Calculated properties

- pyrochlore lanthanum hafnium oxide (Fd-3m): PBE+D3 (remark: the highest polar mode's) zone-center transverse-optic mode frequency ω_TO 487 cm⁻¹